Task: estimate the HSE06 result for Pt3PdK4Rb2Cs2Te8 in P1, #1.
Answer: unit cell volume 707.7 Å³ and number of formula units Z 1

Q: What does r2SCAN give for PbSi4C5 in R3m?
A: The unit cell volume (hexagonal axes) is 352.7 Å³, the number of atoms in the cell is 30 and the volume per atom is 11.76 Å³.

Q: What does optB86b-vdW give for InSb2S4Cl in C2/m, #12?
A: The unit cell volume is 776.0 Å³ and the number of formula units Z is 4.

Task: estimate the PBEsol result for Bi2SeO6 in Ccce, #68.
Answer: unit cell volume 497.2 Å³ and number of atoms in the cell 36

Q: What does r2SCAN+rVV10 give for Ga2ZnGeAs4 in I-4, #82?
A: The unit cell volume is 357.9 Å³ and the number of formula units Z is 2.

Task: estimate the r2SCAN result for Li3TaSe4 in P-43m.
Answer: unit cell volume 244.7 Å³, number of atoms in the cell 8 and volume per atom 30.59 Å³

Q: What does r2SCAN give for LaCo12B6 in R-3m (remark: doubtful)?
A: The unit cell volume (hexagonal axes, 57 atoms) is 568.9 Å³.

Q: What does HSE06 give for Ga3N2As in I-4m2, #119?
A: The unit cell volume (Z = 2) is 174.8 Å³ and the volume per atom is 14.57 Å³.